Calculated properties

At the r2SCAN+rVV10, Reuss's bound at 300 K level, VNaCs$_2$O$_4$ [P2$_1$/m] shows a r2SCAN Reuss-averaged bulk modulus at room temperature of 35.6 GPa.
According to r2SCAN, Reuss's bound at 300 K, Cr$_4$SiS$_8$ [F-43m] has a r2SCAN Reuss-averaged bulk modulus at room temperature of 63.3 GPa.
At the r2SCAN+rVV10, Reuss's bound at 300 K level, Ni$_2$Ba [P2$_1$/m] shows a r2SCAN Reuss-averaged bulk modulus at room temperature of 18.7 GPa.